With PET-MAD, anharmonic (SCPH), on a structure that the potential relaxed and DFT didn't, we obtain for Li₃HgCd₂Sb₃ (space group #119) (temperature: 600) a vibrational free energy at 600 K from SCPH with a machine-learned potential of -202.6 meV/atom, a SCPH vibrational entropy S_vib at 600 K (MLIP) of 517.5 J/(mol K), a temperature above which the structure is dynamically stable by SCPH with a machine-learning interatomic potential of 0.0 K and an anharmonicity measure σ^A at 600 K without zero-point motion (SCPH, machine-learned potential) of 0.46.